Simulation summary

According to r2SCAN meta-GGA, ordered Hg$_{0.25}$Zn$_{0.75}$S$_{0.75}$Te$_{0.25}$ (R3m, rhombohedral) (+0.8% uniaxial strain along [1-100]) has a lowest optical-branch frequency at the BZ center (negative for an imaginary mode) of 10.83 1/cm.
According to r2SCAN meta-GGA, Cu2VO3(PO4) (Cm) has an elastic tensor component C$_{11}$ of 56.4 GPa, an elastic tensor component C$_{12}$ of 30.0 GPa, an elastic tensor component C$_{13}$ of 53.1 GPa, an elastic tensor component C$_{22}$ of 213 GPa, an elastic tensor component C$_{23}$ of 92.9 GPa and an elastic tensor component C$_{33}$ of 168 GPa.
According to r2SCAN+rVV10, Rb2Ba6Sb5HO (I4/mcm) has a c$_{v}$ at 298 K of 0.219 J/g·K.
According to r2SCAN+rVV10, C18H24N2O10S2 (P-1) has an electric field gradient V$_{zz}$ at N of 2.50 ×10²¹ V/m², a η$_{Q}$(N) of 0.12, a magnitude of C$_{Q}$(N) of 1.24 MHz, a highest NQR transition frequency for N of 0.964 MHz, an electric field gradient V$_{zz}$ at S of -0.67 ×10²¹ V/m² and a η$_{Q}$(S) of 0.62.
According to DFT (PBEsol), a (001) film of TiZnBi (about 14 Å thick ({001} on the underlying tetragonal axes), with Sb for the outermost Bi) has a N(E) within ~0.2 eV of E$_{F}$ of 0.631 states/eV per atom.
According to r2SCAN meta-GGA, LaCo$_{5}$Si$_{3}$ (Cmcm, orthorhombic) has a logarithmic derivative of the magnetic moment with respect to volume of 2.36 and a modulus of hydrostatic compression of 144 GPa.
According to r2SCAN meta-GGA, Mn$_{3}$SnN antiperovskite has a wavelength of the dip in R(λ) of 440 nm and a reflectance at the dip of 41 %.
According to r2SCAN meta-GGA, LaPdZnGa$_{2}$ (I$\bar{4}$m2, tetragonal) has a theoretical bandgap of 0.00 eV.